First-principles data

DFT (PBE) run on CoCrB2 (space group No. 26) finished: M_tot per f.u. = 0.00 μB
DFT (PBE) run on CaMnSnO4 (space group Imma) (remark: other calculations of this phase find no net moment) finished: magnetic moment = 4.95 μB per formula unit